First-principles data

Formula, Space group, Theory, Result
Co₂FePd, Pmmm, EAM (force field), conventional cell volume (Z = 1) 49.16 Å³
O₆TaTi₂, C2/m, r2SCAN+U, conventional cell volume 192.6 Å³; number of formula units Z 2
trizirconium tetranitride, C2/m, MACE-MPA-0 (machine-learned potential), conventional cell volume (14 atoms) 192.5 Å³
Hg3ZnSe2Te2, Pm, Stillinger-Weber (force field), conventional cell volume (8 atoms) 234.3 Å³